{"compound": "Cd4 S5 Zn1", "space_group": "#160", "method": "derived from a search for surface states (r²SCAN)", "surface-to-bulk band gap ratio (semilocal DFT) [%]": 100}